DFT results

## TiWO5 (space group P4/n)
r²SCAN+U results
density: 5.50 g/cm³
energy above competing phases: 90 meV/atom

## Sc5Co2Te (space group I4/mcm)
r²SCAN with spin–orbit coupling results
orbital moments (spins along c, Co): 0.047 μB

## CaSc2MgZn4 (space group R-3m)
r²SCAN results
colour CIELAB (L*): 77
colour CIELAB (a*): -1
colour CIELAB (b*): 1
colour CIELAB (C*): 2

## ordered Sn0.5Ge0.5Se0.5Te0.5 (space group Pm), ε_biax = -3% in the (001) plane
DFT-LDA results
remark: doubtful: this method may have relaxed the cell to another structure than the given one
energy relative to the unstrained cell: 6.162 meV/atom
mean in-plane stress, positive in tension: -1.372 GPa

## CaZnPN (space group P4/nmm)
MACE-MPA-0 (machine-learned potential) results
bulk modulus: 78 GPa

## Ba2MgReN4 (space group P2_1/m)
r²SCAN results
rms displacement along one axis at 298 K (Ba): 0.087 Å
rms displacement along one axis at 298 K (Mg): 0.078 Å
rms displacement along one axis at 298 K (Re): 0.062 Å
rms displacement along one axis at 298 K (N): 0.093 Å

## Ca2Sb2Te5 (space group P-3m1)
r²SCAN+rVV10 results
density: 5.43 g/cm³
energy above competing phases: 34 meV/atom
cohesive energy: 3.40 eV/atom

## Ba2TiSe4, (100) film, about 7 Å thick (on the ordered crystal's own axes)
HISS results
remark: doubtful: this k-mesh is coarse for a metal
electron affinity: 4.05 eV